Computed values

Within r2SCAN+rVV10, Sc2TeS2 (space group Immm) is found to have a r2SCAN phonon thermal conductivity in the a direction at 300 K from Boltzmann transport theory of 6.78 W/(m K), a κ_lat,b (300 K, BTE, r2SCAN) of 7.97 W/(m K), a lattice thermal conductivity along the c axis at 300 K (BTE, r2SCAN) of 5.02 W/(m K), a Λ_50 at 300 K (phonon BTE, r2SCAN) of 24.3 nm, a mean κ_lat at 300 K with no phonon–isotope scattering (r2SCAN phonon BTE) of 6.67 W/(m K) and a 4ph scattering rate Γ_4ph normalised by the total rate for heat-carrying modes at 300 K (BTE with r2SCAN force constants) of 17.9 %.
KZn4SbO7 (space group P63mc) was studied in DFT-r2SCAN, where its r2SCAN phonon thermal conductivity in the a direction at 300 K from Boltzmann transport theory equals 4.78 W/(m K), its κ_lat,b (300 K, BTE, r2SCAN) equals 4.78 W/(m K), its lattice thermal conductivity along the c axis at 300 K (BTE, r2SCAN) equals 4.41 W/(m K), its Λ_50 at 300 K (phonon BTE, r2SCAN) equals 27.8 nm, its mean κ_lat at 300 K with no phonon–isotope scattering (r2SCAN phonon BTE) equals 4.73 W/(m K) and its 4ph scattering rate Γ_4ph normalised by the total rate for heat-carrying modes at 300 K (BTE with r2SCAN force constants) equals 19.1 %.
Sr2AlH7 (space group C2/c) was studied in DFT-r2SCAN, where its r2SCAN phonon thermal conductivity in the a direction at 300 K from Boltzmann transport theory equals 3.74 W/(m K), its κ_lat,b (300 K, BTE, r2SCAN) equals 3.04 W/(m K), its lattice thermal conductivity along the c axis at 300 K (BTE, r2SCAN) equals 2.79 W/(m K), its Λ_50 at 300 K (phonon BTE, r2SCAN) equals 51.2 nm, its mean κ_lat at 300 K with no phonon–isotope scattering (r2SCAN phonon BTE) equals 3.23 W/(m K) and its 4ph scattering rate Γ_4ph normalised by the total rate for heat-carrying modes at 300 K (BTE with r2SCAN force constants) equals 6.1 %.
Within DFT-r2SCAN, zincblende BeSe (space group F-43m) is found to have a r2SCAN phonon thermal conductivity in the a direction at 300 K from Boltzmann transport theory of 100.14 W/(m K), a κ_lat,b (300 K, BTE, r2SCAN) of 100.14 W/(m K), a lattice thermal conductivity along the c axis at 300 K (BTE, r2SCAN) of 100.14 W/(m K), a Λ_50 at 300 K (phonon BTE, r2SCAN) of 124.2 nm, a mean κ_lat at 300 K with no phonon–isotope scattering (r2SCAN phonon BTE) of 239.89 W/(m K) and a 4ph scattering rate Γ_4ph normalised by the total rate for heat-carrying modes at 300 K (BTE with r2SCAN force constants) of 8.0 %.
CuGaTeS (space group Cc) was studied in DFT-r2SCAN, where its r2SCAN phonon thermal conductivity in the a direction at 300 K from Boltzmann transport theory equals 8.01 W/(m K), its κ_lat,b (300 K, BTE, r2SCAN) equals 7.06 W/(m K), its lattice thermal conductivity along the c axis at 300 K (BTE, r2SCAN) equals 8.65 W/(m K), its Λ_50 at 300 K (phonon BTE, r2SCAN) equals 149.5 nm, its mean κ_lat at 300 K with no phonon–isotope scattering (r2SCAN phonon BTE) equals 8.12 W/(m K) and its 4ph scattering rate Γ_4ph normalised by the total rate for heat-carrying modes at 300 K (BTE with r2SCAN force constants) equals 11.7 %.
Within r2SCAN+rVV10, Hg2ZnTe3 (space group Cc) is found to have a r2SCAN phonon thermal conductivity in the a direction at 300 K from Boltzmann transport theory of 0.66 W/(m K), a κ_lat,b (300 K, BTE, r2SCAN) of 0.51 W/(m K), a lattice thermal conductivity along the c axis at 300 K (BTE, r2SCAN) of 0.64 W/(m K), a Λ_50 at 300 K (phonon BTE, r2SCAN) of 33.9 nm, a mean κ_lat at 300 K with no phonon–isotope scattering (r2SCAN phonon BTE) of 0.61 W/(m K) and a 4ph scattering rate Γ_4ph normalised by the total rate for heat-carrying modes at 300 K (BTE with r2SCAN force constants) of 34.1 %.
ordered Sr2AgHg0.5Cd1.5V3O12 (space group C2/c) was studied in DFT-r2SCAN, where its r2SCAN phonon thermal conductivity in the a direction at 300 K from Boltzmann transport theory equals 0.91 W/(m K), its κ_lat,b (300 K, BTE, r2SCAN) equals 1.05 W/(m K), its lattice thermal conductivity along the c axis at 300 K (BTE, r2SCAN) equals 1.10 W/(m K), its Λ_50 at 300 K (phonon BTE, r2SCAN) equals 2.5 nm, its mean κ_lat at 300 K with no phonon–isotope scattering (r2SCAN phonon BTE) equals 1.02 W/(m K) and its 4ph scattering rate Γ_4ph normalised by the total rate for heat-carrying modes at 300 K (BTE with r2SCAN force constants) equals 19.0 %.
Mg2InPN4 (space group Pmn2_1) was studied in DFT-r2SCAN, where its r2SCAN phonon thermal conductivity in the a direction at 300 K from Boltzmann transport theory equals 33.28 W/(m K), its κ_lat,b (300 K, BTE, r2SCAN) equals 25.18 W/(m K), its lattice thermal conductivity along the c axis at 300 K (BTE, r2SCAN) equals 32.00 W/(m K), its Λ_50 at 300 K (phonon BTE, r2SCAN) equals 356.3 nm, its mean κ_lat at 300 K with no phonon–isotope scattering (r2SCAN phonon BTE) equals 30.72 W/(m K) and its 4ph scattering rate Γ_4ph normalised by the total rate for heat-carrying modes at 300 K (BTE with r2SCAN force constants) equals 2.1 %.
RuSi2 (space group Cmce) was studied in DFT-r2SCAN, where its r2SCAN phonon thermal conductivity in the a direction at 300 K from Boltzmann transport theory equals 21.38 W/(m K), its κ_lat,b (300 K, BTE, r2SCAN) equals 19.62 W/(m K), its lattice thermal conductivity along the c axis at 300 K (BTE, r2SCAN) equals 18.79 W/(m K), its Λ_50 at 300 K (phonon BTE, r2SCAN) equals 65.1 nm, its mean κ_lat at 300 K with no phonon–isotope scattering (r2SCAN phonon BTE) equals 21.02 W/(m K) and its 4ph scattering rate Γ_4ph normalised by the total rate for heat-carrying modes at 300 K (BTE with r2SCAN force constants) equals 2.0 %.
Within DFT-r2SCAN, Ti2VO5 (space group C2/c) (remark: without scattering by spins) is found to have a r2SCAN phonon thermal conductivity in the a direction at 300 K from Boltzmann transport theory of 8.75 W/(m K), a κ_lat,b (300 K, BTE, r2SCAN) of 9.14 W/(m K), a lattice thermal conductivity along the c axis at 300 K (BTE, r2SCAN) of 10.43 W/(m K), a mean κ_lat at 300 K with no phonon–isotope scattering (r2SCAN phonon BTE) of 9.50 W/(m K) and a r2SCAN-BTE phonon thermal conductivity at 300 K, maximised over all directions of 10.53 W/(m K).
Within r2SCAN+D4, SiS2 (space group P21/c) is found to have a r2SCAN phonon thermal conductivity in the a direction at 300 K from Boltzmann transport theory of 1.42 W/(m K), a κ_lat,b (300 K, BTE, r2SCAN) of 4.78 W/(m K), a lattice thermal conductivity along the c axis at 300 K (BTE, r2SCAN) of 7.97 W/(m K), a 4ph scattering rate Γ_4ph normalised by the total rate for heat-carrying modes at 300 K (BTE with r2SCAN force constants) of 11.0 %, a Λ_50 at 300 K (phonon BTE, r2SCAN) of 20.8 nm and a mean κ_lat at 300 K with no phonon–isotope scattering (r2SCAN phonon BTE) of 4.69 W/(m K).
Within DFT-r2SCAN, RbZnAuS2 (space group Cmme) is found to have a r2SCAN phonon thermal conductivity in the a direction at 300 K from Boltzmann transport theory of 1.22 W/(m K), a κ_lat,b (300 K, BTE, r2SCAN) of 0.43 W/(m K), a lattice thermal conductivity along the c axis at 300 K (BTE, r2SCAN) of 1.10 W/(m K), a Λ_50 at 300 K (phonon BTE, r2SCAN) of 4.4 nm, a mean κ_lat at 300 K with no phonon–isotope scattering (r2SCAN phonon BTE) of 0.93 W/(m K) and a 4ph scattering rate Γ_4ph normalised by the total rate for heat-carrying modes at 300 K (BTE with r2SCAN force constants) of 22.7 %.